Simulation summary

With r2SCAN+D4, we obtain for GaSiS (R3̄m) a conventional cell volume (hexagonal axes, Z = 6) of 383.9 Å³.
With GGA-PBEsol, we obtain for InGaZnO4 (R3m) a conventional cell volume (hexagonal axes) of 245.9 Å³, a number of atoms in the cell of 21 and a volume per atom of 11.71 Å³.
With r²SCAN, we obtain for Ga2Al2AsSb3 (R3m) a conventional cell volume (hexagonal axes, 24 atoms) of 659.6 Å³.
With GFN1-xTB (tight binding), we obtain for VMo₃S₆Se₂ (Pm) (remark: doubtful: it relaxed to a cell whose proportions differ from the given one's by over 8%) a conventional cell volume of 209.0 Å³, a number of atoms in the cell of 12 and a volume per atom of 17.42 Å³.
Calculations on U2Ni3Al (P63/mmc) with r²SCAN (remark: doubtful) yield a conventional cell volume (Z = 2) of 181.5 Å³ and a volume per atom of 15.12 Å³.
Calculations on MgSrO₄ (I422) with r²SCAN yield a conventional cell volume (12 atoms) of 138.9 Å³.
With GGA-PBEsol, we obtain for InCuS₂ (P3m1) a conventional cell volume of 75.56 Å³, a number of atoms in the cell of 4 and a volume per atom of 18.89 Å³.
Calculations on Sr₂AuSb (Fm3̄m) with vdW-DF-cx yield a conventional cell volume of 470.7 Å³ and a number of formula units Z of 4.
With PET-OMat-S (machine-learned potential), we obtain for FeCo₂PdB₄ (Pm) a conventional cell volume (Z = 1) of 67.70 Å³ and a volume per atom of 8.462 Å³.
Calculations on jalpaite Ag₃CuS₂ with r²SCAN yield a conventional cell volume of 879.4 Å³ and a number of atoms in the cell of 48.
With PET-MAD-S 1.6 (machine-learned potential), we obtain for KCaAt3 (P63/mmc) a conventional cell volume (Z = 2) of 484.1 Å³.
With r²SCAN, we obtain for ScRuP (P6̄2m) a conventional cell volume (Z = 3) of 134.0 Å³.
Calculations on ScGa2AlN4 (P-42m) with r²SCAN yield a conventional cell volume of 94.92 Å³ and a number of formula units Z of 1.
With r²SCAN, we obtain for AgSn (Cmcm) a conventional cell volume of 177.2 Å³ and a number of formula units Z of 4.
With vdW-DF2, we obtain for rutile niobium dioxide (P4₂/mnm) a conventional cell volume (6 atoms) of 75.71 Å³ and a volume per atom of 12.62 Å³.
With GGA-PBEsol, we obtain for Ca₃SiN (Pm3̄m) a conventional cell volume of 106.7 Å³ and a number of atoms in the cell of 5.